Computed values

Cs3Na2Ni2F12 [Cm]; r2SCAN+U (remark: the magnetic order is undecided); net magnetization: 0.05 Bohr magnetons per atom
K2AgFeF6 [Fm-3m]; DFT-r2SCAN; net magnetization: 0.00 Bohr magnetons per atom
YPdPb [F-43m]; DFT-PBE; net magnetization: 0.00 Bohr magnetons per atom
LaBe2H7 [P2_1]; DFT-PBEsol; net magnetization: 0.00 Bohr magnetons per atom
K2MgGeF6 [Fm-3m]; DFT-r2SCAN; net magnetization: 0.00 Bohr magnetons per atom
K3SnTe3 [C2/m]; r2SCAN+rVV10; net magnetization: 0.00 Bohr magnetons per atom
Sr3Lu(PO4)3 [R3c]; DFT-r2SCAN; net magnetization: 0.00 Bohr magnetons per atom
HfSeS [P-3m1]; r2SCAN+D4; net magnetization: 0.00 Bohr magnetons per atom